Calculated properties

| Compound | Theory | Remark | Magnetic moment [μB/atom] | lab value |
|---|---|---|---|---|
| cubic Laves phase Ir2Ho | r2SCAN | 4f moments left out | 0.00 | saturation moment per atom = 2.48 μB (cubic Laves) |